{"compound": "trigonal Tl₃GaF₆", "space_group": "P3̄1c, No. 163", "method": "DFT (PBE)", "net magnetic moment [μB per atom]": 0.00}
{"compound": "orthorhombic diantimony trioxide", "space_group": "Cmc2₁, No. 36", "method": "HSE06+D3", "net magnetic moment [μB per atom]": 0.00}
{"compound": "calcite-type GaBO3", "space_group": "R-3c", "method": "DFT (PBE)", "net magnetic moment [μB per atom]": 0.00}
{"compound": "monoclinic SrPbAu₄S₄", "space_group": "C2, No. 5", "method": "optB86b-vdW", "net magnetic moment [μB per atom]": 0.00}
{"compound": "tetragonal RbBaIrH₆", "space_group": "P4/nmm, No. 129", "method": "r2SCAN meta-GGA", "net magnetic moment [μB per atom]": 0.00}
{"compound": "monoclinic Rb₂CaSnO₄", "space_group": "P2₁/m, No. 11", "method": "r2SCAN meta-GGA", "net magnetic moment [μB per atom]": 0.00}
{"compound": "orthorhombic bismuth sulfide chloride", "space_group": "Pmmn, No. 59", "method": "r2SCAN+rVV10", "net magnetic moment [μB per atom]": 0.00}
{"compound": "CsH2PO4", "space_group": "P21", "method": "r2SCAN+rVV10", "net magnetic moment [μB per atom]": 0.00}
{"compound": "tetragonal K₅V₁₂O₆F₁₇", "space_group": "P4/mmm, No. 123", "method": "r2SCAN+U", "net magnetic moment [μB per atom]": 0.00}
{"compound": "TaI3F6", "space_group": "P1", "method": "r2SCAN+D4", "net magnetic moment [μB per atom]": 0.00}
{"compound": "elpasolite cesium lithium yttrium chloride", "space_group": "Fm3̄m, No. 225", "method": "r2SCAN+rVV10", "net magnetic moment [μB per atom]": 0.00}
{"compound": "Cs2PbI2Cl2", "space_group": "I4/mmm", "method": "r2SCAN+rVV10", "net magnetic moment [μB per atom]": 0.00}
{"compound": "orthorhombic LiTiVO₄", "space_group": "Imma, No. 74", "method": "r2SCAN meta-GGA", "net magnetic moment [μB per atom]": 0.00}
{"compound": "trigonal Ra₂MgMoO₆", "space_group": "P3̄m1, No. 164", "method": "r2SCAN+rVV10", "net magnetic moment [μB per atom]": 0.00}
{"compound": "monoclinic TlNbCl₆", "space_group": "C2/c, No. 15", "method": "r2SCAN+rVV10", "net magnetic moment [μB per atom]": 0.00}
{"compound": "tetragonal VGeAs", "space_group": "P4/nmm, No. 129", "method": "r2SCAN meta-GGA", "net magnetic moment [μB per atom]": 0.00}
{"compound": "monoclinic SnIr₂Se₅", "space_group": "P2/m, No. 10", "method": "r2SCAN+rVV10", "net magnetic moment [μB per atom]": 0.00}
{"compound": "CoB", "space_group": "I41/amd", "method": "DFT (PBE)", "net magnetic moment [μB per atom]": 0.00}
{"compound": "tetragonal AcAlF₆", "space_group": "P4/nmm, No. 129", "method": "r2SCAN+rVV10", "net magnetic moment [μB per atom]": 0.00}
{"compound": "Ag2HgSnSe4", "space_group": "I-42m", "method": "r2SCAN+rVV10", "net magnetic moment [μB per atom]": 0.00}
{"compound": "tetragonal BiSnTe", "space_group": "P4/nmm, No. 129", "method": "r2SCAN+rVV10", "net magnetic moment [μB per atom]": 0.00}
{"compound": "triclinic (SBr₂)(POBr₃)", "space_group": "P1, No. 1", "method": "r2SCAN+D4", "net magnetic moment [μB per atom]": 0.00}
{"compound": "orthorhombic LaRuC₂", "space_group": "Cmcm, No. 63", "method": "r2SCAN meta-GGA", "net magnetic moment [μB per atom]": 0.00}
{"compound": "BaGe3Te4", "space_group": "R-3m", "method": "r2SCAN+rVV10", "net magnetic moment [μB per atom]": 0.00}